DFT results

fcc Ru was studied in DFT-PBEsol, where its volume of the conventional unit cell equals 53.46 Å³ and its number of atoms in the cell equals 4.

B19 MoIr was studied in r2SCAN+SOC, where its volume of the conventional unit cell equals 58.90 Å³ and its number of formula units Z equals 2.

Within DFT-r2SCAN, tetragonal Sc2InN3 in P4/mmm is found to have a cell volume V (Z = 2) of 141.9 Å³.

Within DFT-r2SCAN, tetragonal Hf2ZrTiPd4Ge8 in I4mm is found to have a volume of the unit cell of 537.5 Å³ and a number of formula units Z of 2.